Computed values

tetragonal strontium iron oxide Sr2FeO4 in No. 139 by r2SCAN → cell volume 182.4 Å³, number of atoms in the cell 14
hexagonal strontium platinum arsenide SrPtAs in No. 194 by LDA → cell volume 134.8 Å³, number of atoms in the cell 6
trigonal rubidium sodium indium fluoride Rb2NaInF6 in No. 164 by PBE0 → cell volume (10 atoms) 198.6 Å³, volume per atom 19.86 Å³
Rb7EuFe6O2(PO4)8 in P-1 by r2SCAN+U → cell volume 829.9 Å³, number of atoms in the cell 56
orthorhombic silver tantalum sulfide AgTaS3 in No. 63 by r2SCAN → cell volume 372.4 Å³, number of atoms in the cell 20
Au3NbSe2Te2 in Cmm2 by r2SCAN → cell volume (16 atoms) 468.2 Å³
monoclinic strontium calcium scandium oxide SrCaSc2O5 in No. 11 by r2SCAN → cell volume (36 atoms) 466.9 Å³
orthorhombic cesium cerium cadmium selenide CsCeCdSe3 in No. 63 by r2SCAN+rVV10 → cell volume (Z = 4) 788.6 Å³
orthorhombic ordered Sc0.2Al0.8N in No. 71 by PET-OMat-S (machine-learned potential) → cell volume (20 atoms) 182.1 Å³, volume per atom 9.103 Å³
tetragonal calcium beryllium germanide CaBe2Ge2 in No. 129 by PET-OMAD-S (machine-learned potential) → cell volume (10 atoms) 155.0 Å³
A15 V3Si in No. 223 by HSE06 → cell volume (Z = 2) 101.1 Å³
cubic perovskite KPbBr3 in Pm-3m by PBEsol → cell volume (5 atoms) 201.1 Å³